Simulation summary

[r2SCAN+rVV10] Ca3(BO3)P [P6_3/mmc]: κL along the highest-κ direction at 300 K (r2SCAN, BTE) = 4.14 W m-1 K-1
[DD-PBE0+SOC] Y2B2O4SeS [Cm]: calculated minimum direct energy gap = 4.883 eV
[PBEsol] Hf3TiC2N2 [Cmmm]: wavenumber of the lowest-lying optical phonon at the Brillouin zone centre (negative if imaginary) = 97.79 cm^-1, electron-phonon interaction constant lambda = 0.482, electron mean free path λ (300 K) = 7.693 nm
[r2SCAN] Ni4N [Pm-3m]: volume per atom = 10.1 Å^3/atom
[r2SCAN+rVV10] Sn2SbSe3 [Immm]: D(EF) with spin-orbit interaction = 0.31 per eV per atom
[r2SCAN] MgTiNb [Cmme]: calculated E_gap = 0.00 eV
[r2SCANh] cubic BaF2 [Fm-3m]: E_form = -4.22 eV/atom [observed: formation enthalpy = -1207.1 kJ/mol (298 K)]
[r2SCAN] Zr3Ni8Au [P3m1]: magnetization M = 0.02 Bohr magnetons per atom
[r2SCAN] HfNbInC [P6_3mc]: volume per atom = 16.6 Å^3/atom
[HSE06+SOC] Ag6GeO4(SO4) [I4_1/amd]: electron effective mass along the lightest direction = 0.49 m₀, maximum electron effective mass m*e,max over all directions = 0.69 m₀, n-type DOS effective mass = 0.60 m₀, CB effective density of states at 300 K = 1.2e+19 cm^-3, effective mass of a hole (m*h) = 1.3 m₀, effective mass of holes mh along the lowest-mass direction = 1.1 m₀
[r2SCAN+SOC] RbYSeS [P6_3mc]: magnitude of the valence-band spin splitting = 0.00 meV, spin splitting of the conduction band = 0.00 meV
[r2SCAN] full-Heusler ScPd2Pb (331): work function Φ = 4.25 eV